When Cs2CdNiF6 (Fm-3m) is calculated with r2SCAN+U, the magnetic moment per formula unit is 0.00 μB.
When LiMgGaAlPbBi (P-1) is calculated with DFT (r2SCAN), the net moment per formula unit is 0.00 μB.